Simulation summary

crystal & space group & method & result \\
\hline
monoclinic Ta$_2$V$_3$B$_2$ & C2/m, monoclinic & DFT-r2SCAN & unsigned quadrupole coupling constant (QCC) of B 0.277 MHz; highest ν$_{NQR}$(B) 0.141 MHz \\
monoclinic InGeF$_3$ & P2$_1$, monoclinic & r²SCAN+rVV10 & unsigned quadrupole coupling constant (QCC) of Ge 90.1 MHz; highest ν$_{NQR}$(Ge) 15.0 MHz \\
Li6Ir2Ga & R-3m & DFT-r2SCAN & unsigned quadrupole coupling constant (QCC) of Ga 62.6 MHz; highest ν$_{NQR}$(Ga) 31.3 MHz \\
rhombohedral SrCaAsI & R3m, rhombohedral & r²SCAN+rVV10 & unsigned quadrupole coupling constant (QCC) of Ca 2.00 MHz; highest ν$_{NQR}$(Ca) 0.429 MHz; V$_{zz}$ at the As nucleus 3.27 ×10²¹ V/m²; As quadrupolar asymmetry parameter η$_Q$ 0.00; unsigned quadrupole coupling constant (QCC) of As 24.6 MHz; highest ν$_{NQR}$(As) 12.3 MHz \\
HfMnRu2 & P4/mmm & DFT-r2SCAN & unsigned quadrupole coupling constant (QCC) of Mn 0.715 MHz; highest ν$_{NQR}$(Mn) 0.215 MHz; V$_{zz}$ at the Ru nucleus -3.55 ×10²¹ V/m²; Ru quadrupolar asymmetry parameter η$_Q$ 0.71; unsigned quadrupole coupling constant (QCC) of Ru 39.5 MHz; highest ν$_{NQR}$(Ru) 11.0 MHz \\
La4CuIn & C2/c & DFT-r2SCAN & unsigned quadrupole coupling constant (QCC) of In 94.0 MHz; highest ν$_{NQR}$(In) 15.3 MHz \\
monoclinic NaLi(NO$_3$)$_2$ & C2/c, monoclinic & DFT-r2SCAN & unsigned quadrupole coupling constant (QCC) of Li 0.024 MHz; highest ν$_{NQR}$(Li) 0.012 MHz; V$_{zz}$ at the N nucleus -0.30 ×10²¹ V/m²; N quadrupolar asymmetry parameter η$_Q$ 0.78; unsigned quadrupole coupling constant (QCC) of N 0.146 MHz; highest ν$_{NQR}$(N) 0.138 MHz \\
tetragonal Hg$_2$GeS$_4$ & I$\bar{4}$2m, tetragonal & r²SCAN+rVV10 & unsigned quadrupole coupling constant (QCC) of S 17.2 MHz; highest ν$_{NQR}$(S) 9.79 MHz \\
rhombohedral Ba$_2$CaSi$_2$O$_6$ & R$\bar{3}$m, rhombohedral & DFT-r2SCAN & unsigned quadrupole coupling constant (QCC) of Ca 0.088 MHz; highest ν$_{NQR}$(Ca) 0.019 MHz; V$_{zz}$ at the Si nucleus -2.20 ×10²¹ V/m²; Si quadrupolar asymmetry parameter η$_Q$ 0.00; V$_{zz}$ at the O nucleus 1.66 ×10²¹ V/m²; O quadrupolar asymmetry parameter η$_Q$ 0.40 \\
tetragonal Sr$_2$Pt$_7$GaP$_3$ & I$\bar{4}$m2, tetragonal & DFT-r2SCAN & unsigned quadrupole coupling constant (QCC) of Ga 2.15 MHz; highest ν$_{NQR}$(Ga) 1.07 MHz \\
Ba3GaAlSi2 & Imm2 & DFT-r2SCAN & unsigned quadrupole coupling constant (QCC) of Al 3.89 MHz; highest ν$_{NQR}$(Al) 1.12 MHz \\
Sr3Y(BO3)3 & R-3 & DFT-r2SCAN & unsigned quadrupole coupling constant (QCC) of B 2.65 MHz; highest ν$_{NQR}$(B) 1.33 MHz \\
tetragonal RbNaTl$_2$Cl$_8$ & I$\bar{4}$, tetragonal & r²SCAN+rVV10 & unsigned quadrupole coupling constant (QCC) of Na 0.440 MHz; highest ν$_{NQR}$(Na) 0.220 MHz \\
monoclinic CsRbSiSe$_2$S & C2/m, monoclinic & r²SCAN+rVV10 & unsigned quadrupole coupling constant (QCC) of Rb 9.80 MHz; highest ν$_{NQR}$(Rb) 4.90 MHz; V$_{zz}$ at the Si nucleus -2.91 ×10²¹ V/m²; Si quadrupolar asymmetry parameter η$_Q$ 0.83; V$_{zz}$ at the S nucleus -12.3 ×10²¹ V/m²; S quadrupolar asymmetry parameter η$_Q$ 0.56 \\
orthorhombic HfTiIr$_2$ & Cmcm, orthorhombic & DFT-r2SCAN & unsigned quadrupole coupling constant (QCC) of Ti 7.07 MHz; highest ν$_{NQR}$(Ti) 1.35 MHz \\
LiGa(BO3)(OH)·H2O & Cc & r²SCAN+rVV10 & unsigned quadrupole coupling constant (QCC) of Ga 7.97 MHz; highest ν$_{NQR}$(Ga) 4.11 MHz; V$_{zz}$ at the B nucleus 2.61 ×10²¹ V/m²; B quadrupolar asymmetry parameter η$_Q$ 0.01; unsigned quadrupole coupling constant (QCC) of B 2.56 MHz; highest ν$_{NQR}$(B) 1.28 MHz \\
monoclinic RbCrP$_2$O$_5$S$_2$ & C2, monoclinic & DFT-r2SCAN & unsigned quadrupole coupling constant (QCC) of Cr 9.41 MHz; highest ν$_{NQR}$(Cr) 4.72 MHz; V$_{zz}$ at the P nucleus 5.43 ×10²¹ V/m²; P quadrupolar asymmetry parameter η$_Q$ 0.41; V$_{zz}$ at the S nucleus 15.6 ×10²¹ V/m²; S quadrupolar asymmetry parameter η$_Q$ 0.69 \\
monoclinic Mg$_2$Cu$_2$Ga$_3$ & C2/m, monoclinic & DFT-r2SCAN & unsigned quadrupole coupling constant (QCC) of Cu 9.28 MHz; highest ν$_{NQR}$(Cu) 4.80 MHz \\
monoclinic RbBeGaBr$_4$ & P2$_1$/m, monoclinic & r²SCAN+rVV10 & unsigned quadrupole coupling constant (QCC) of Be 0.092 MHz; highest ν$_{NQR}$(Be) 0.051 MHz; V$_{zz}$ at the Ga nucleus 2.62 ×10²¹ V/m²; Ga quadrupolar asymmetry parameter η$_Q$ 0.20; unsigned quadrupole coupling constant (QCC) of Ga 10.8 MHz; highest ν$_{NQR}$(Ga) 5.44 MHz \\
orthorhombic RbLiCu$_2$Cl$_4$ & I222, orthorhombic & r²SCAN+rVV10 & unsigned quadrupole coupling constant (QCC) of Li 0.023 MHz; highest ν$_{NQR}$(Li) 0.012 MHz; V$_{zz}$ at the Cu nucleus -8.05 ×10²¹ V/m²; Cu quadrupolar asymmetry parameter η$_Q$ 0.22; unsigned quadrupole coupling constant (QCC) of Cu 42.8 MHz; highest ν$_{NQR}$(Cu) 21.6 MHz \\
LaMg2GaSi & I4mm & DFT-r2SCAN & unsigned quadrupole coupling constant (QCC) of Mg 3.32 MHz; highest ν$_{NQR}$(Mg) 0.981 MHz; V$_{zz}$ at the Ga nucleus 2.08 ×10²¹ V/m²; Ga quadrupolar asymmetry parameter η$_Q$ 0.00; unsigned quadrupole coupling constant (QCC) of Ga 8.59 MHz; highest ν$_{NQR}$(Ga) 4.29 MHz \\
tetragonal Y$_3$Ni$_2$B$_2$N$_3$ & I4/mmm, tetragonal & DFT-r2SCAN & unsigned quadrupole coupling constant (QCC) of B 1.47 MHz; highest ν$_{NQR}$(B) 0.737 MHz \\
orthorhombic Cs$_2$OsCl$_2$F$_4$ & Fmmm, orthorhombic & r²SCAN+rVV10 & unsigned quadrupole coupling constant (QCC) of Cl 33.2 MHz; highest ν$_{NQR}$(Cl) 16.8 MHz \\
trigonal Rb$_3$KMg$_2$H$_8$ & P$\bar{3}$m1, trigonal & DFT-r2SCAN & unsigned quadrupole coupling constant (QCC) of Mg 6.15 MHz; highest ν$_{NQR}$(Mg) 1.85 MHz \\